PBE gives AlB2-type yttrium diboride a volume of the conventional unit cell (Z = 1) of 36.27 Å³ and a volume per atom of 12.09 Å³.

r²SCAN gives Zr6NiSb2 in P-62m a volume of the conventional unit cell (Z = 1) of 192.2 Å³ and a volume per atom of 21.36 Å³.

r²SCAN+D3(BJ) predicts that ZrTeS2 in Pm has a volume of the conventional unit cell of 188.0 Å³ and a number of atoms in the cell of 8.

PBE+D3(BJ) gives 1T-titanium diselenide a volume of the conventional unit cell (Z = 1) of 61.48 Å³.

r²SCAN predicts that Li3VO4 (lithium orthovanadate) in Pmn21 has a volume of the conventional unit cell of 167.5 Å³ and a number of atoms in the cell of 16.

MACE-MPA-0 (machine-learned potential) predicts that TiBa3O5 in I4/mcm has a volume of the conventional unit cell (Z = 4) of 670.8 Å³.

CHGNet 0.3.0 (machine-learned potential) gives NaCl-type silver chloride a volume of the conventional unit cell (Z = 4) of 176.5 Å³.

MACE-MPA-0 (machine-learned potential) gives Ru2CdP in Cmcm (remark: doubtful: it relaxed to a cell whose proportions differ from the given one's by over 8%) a volume of the conventional unit cell (Z = 4) of 246.2 Å³.

HSE06 gives Ca2RuIrGaSi in Pmm2 a volume of the conventional unit cell of 125.1 Å³ and a number of atoms in the cell of 6.

PBEsol+D4 predicts that CsIBr2 in R-3m has a volume of the conventional unit cell (hexagonal axes, 12 atoms) of 438.9 Å³.

PET-OMAD-S (machine-learned potential) predicts that PbSn2Ca3Te6 in C2/m has a volume of the conventional unit cell of 760.2 Å³, a number of atoms in the cell of 24 and a volume per atom of 31.68 Å³.

vdW-DF-cx predicts that KInBr2 in Pmmn has a volume of the conventional unit cell of 284.0 Å³ and a number of formula units Z of 2.

r²SCAN+rVV10 gives Er2SmCs3Se6 in C2/m a volume of the conventional unit cell (24 atoms) of 764.6 Å³.

r²SCAN+D4 gives Ge4S5 in Cmcm a volume of the conventional unit cell of 894.6 Å³, a number of atoms in the cell of 36 and a volume per atom of 24.85 Å³.

PBEsol predicts that Al2AuPt3Y2 in P3m1 has a volume of the conventional unit cell (8 atoms) of 148.7 Å³ and a volume per atom of 18.59 Å³.

PET-OMAD-S (machine-learned potential) predicts that AlSc3N4 in C2/m has a volume of the conventional unit cell (16 atoms) of 167.5 Å³.

PET-OMAD-S (machine-learned potential) gives Ti2SiGe in P2/m a volume of the conventional unit cell (4 atoms) of 59.17 Å³ and a volume per atom of 14.79 Å³.

SevenNet-l3i5 (machine-learned potential) gives Co2IrSi6 in P-3m1 a volume of the conventional unit cell (9 atoms) of 122.7 Å³.

r²SCAN gives Co3FePrSi4 in I4/mmm a volume of the conventional unit cell of 473.8 Å³, a number of formula units Z of 4 and a volume per atom of 13.16 Å³.

MACE-MPA-0 (machine-learned potential) predicts that Ti2ZrTaSi4 in Pm has a volume of the conventional unit cell of 125.3 Å³ and a number of atoms in the cell of 8.

BEEF-vdW gives AlZn2Pt in P4/mmm a volume of the conventional unit cell of 59.52 Å³ and a number of formula units Z of 1.

rev-vdW-DF2 gives ZnSn2CdO4 in Imm2 a volume of the conventional unit cell of 273.6 Å³ and a number of atoms in the cell of 16.

PBE gives SnGe3O8 in C2 a volume of the conventional unit cell of 398.7 Å³, a number of formula units Z of 2 and a volume per atom of 16.61 Å³.

PBE+U predicts that V2Bi3Ho3O14 in R-3m has a volume of the conventional unit cell (hexagonal axes) of 891.0 Å³ and a number of formula units Z of 3.